Crystal	Symmetry	Theory	Remark	Total spin moment [μB per formula unit]
tetragonal K15BiO4(PO4)4	#82	r2SCAN	-	0.00
rhombohedral Mn2ZrTiO6	#146	LAK	-	0.00
MnPtCu	P3m1	PBE	not the ground state	3.95
Ti3Sn	Cmcm	PBE	-	0.00